| compound | space group | case | method | result |
|---|---|---|---|---|
| Sc3IrGaAl2Ge2 | Amm2 | - | r²SCAN | n(Ga 4p) per atom summed over filled states 2.4; occupied Ga 4p band center relative to the Fermi level -4.19 eV; n(Al 3p) per atom summed over filled states 2.2; occupied Al 3p band center relative to the Fermi level -4.32 eV; n(Ge 4s) per atom summed over filled states 1.3; occupied Ge 4s band center relative to the Fermi level -9.55 eV |
| PdAu2Ga8 | C2/m | - | r²SCAN | unscreened free-carrier plasma energy ħω_p 6.83 eV; unscreened plasma energy (minimum over polarisation directions) 6.12 eV; lowest volume plasmon energy Ep 14.11 eV; −ε1/ε2 at 633 nm 0.99; solar-weighted absorptance of an optically thick sample 22 %; fraction of daylight transmitted by a 10-nm-thick film 16 % |
| ZrNi2Si2(001) slab | I4/mmm | terminated by half a layer of Zr, with Si beneath | r²SCAN | Zr surface-atom displacement along the outward normal, referenced to the slab center -0.40 Å |
| SmMn2Ge2 | I4/mmm | - | r²SCAN | crystallographic density Dx 7.24 g/cm³; energy relative to the most stable decomposition products -108 meV/atom; DOS at EF 0.47 per eV per atom |